Computed values

Compound; Space group; Functional; Result
LiCu2Au8; C2/m; r2SCAN meta-GGA; "ratio of the second-greatest to the greatest of the three principal plasma energies 0.95; share of sunlight that a flat surface absorbs 23 %; plasmonic quality −ε1/ε2 at 1064 nm 3.01; reflectance at 1064 nm 92 %; contrast of the reflectance between polarisations at 1064 nm 4 points"
TaTl3S2; P-6m2, hexagonal; r2SCAN+rVV10; "ratio of the second-greatest to the greatest of the three principal plasma energies 1; share of sunlight that a flat surface absorbs 35 %; transmittance of daylight through a film 10 nm thick 49 %; plasmonic quality −ε1/ε2 at 633 nm 1.08; reflectance at 633 nm 60 %; contrast of the reflectance between polarisations at 633 nm 45 points"
Cu2Na; Fd-3m, cubic; r2SCAN meta-GGA; "ratio of the second-greatest to the greatest of the three principal plasma energies 1; share of sunlight that a flat surface absorbs 28 %; transmittance of daylight through a film 10 nm thick 37 %; plasmonic quality −ε1/ε2 at 633 nm 0.90; reflectance at 633 nm 68 %; contrast of the reflectance between polarisations at 633 nm 0 points"
InPb; I41md; r2SCAN meta-GGA; "ratio of the second-greatest to the greatest of the three principal plasma energies 1; share of sunlight that a flat surface absorbs 19 %; transmittance of daylight through a film 10 nm thick 10 %; plasmonic quality −ε1/ε2 at 633 nm 1.01; reflectance at 633 nm 81 %; contrast of the reflectance between polarisations at 633 nm 1 points"
C54-titanium disilicide; -; r2SCAN meta-GGA; "ratio of the second-greatest to the greatest of the three principal plasma energies 0.99; share of sunlight that a flat surface absorbs 46 %; transmittance of daylight through a film 10 nm thick 23 %; plasmonic quality −ε1/ε2 at 633 nm 0.00; reflectance at 633 nm 49 %; contrast of the reflectance between polarisations at 633 nm 1 points"
Ca2Pd2Sn; C2/c; r2SCAN meta-GGA; "ratio of the second-greatest to the greatest of the three principal plasma energies 0.63; share of sunlight that a flat surface absorbs 42 %; transmittance of daylight through a film 10 nm thick 35 %; plasmonic quality −ε1/ε2 at 633 nm 0.38; reflectance at 633 nm 60 %; contrast of the reflectance between polarisations at 633 nm 15 points"